Calculated properties

VIBr$_2$ (P$\bar{1}$)
functional: r2SCAN+U+rVV10
unit-cell volume (8 atoms): 242.0 Å³
volume per atom: 30.25 Å³

KMnS$_2$ (P$\bar{1}$)
functional: DFT (r2SCAN)
unit-cell volume (24 atoms): 621.1 Å³
volume per atom: 25.88 Å³

Na$_2$BiSb (P2$_1$/c)
functional: r2SCAN+rVV10
unit-cell volume (16 atoms): 480.2 Å³
volume per atom: 30.01 Å³

Ba$_2$Sr$_2$Pd$_2$Au (R3m)
functional: DFT (PBEsol)
unit-cell volume (hexagonal axes): 651.8 Å³
number of atoms in the cell: 21

antifluorite Mg2Sn (Fm-3m)
functional: PET-MAD-S 1.6+D3(BJ) (machine-learned potential)
unit-cell volume (12 atoms): 301.5 Å³
volume per atom: 25.12 Å³

WS3 (P-421m)
functional: DFT (PBEsol)
unit-cell volume: 399.3 Å³
number of atoms in the cell: 16

LaYO$_3$ (C2/m)
functional: MACE-MPA-0 (machine-learned potential)
unit-cell volume: 304.4 Å³
number of atoms in the cell: 20
volume per atom: 15.22 Å³

β-B$_2$O$_3$
functional: r2SCAN0
unit-cell volume: 146.2 Å³
number of formula units Z: 4
volume per atom: 7.310 Å³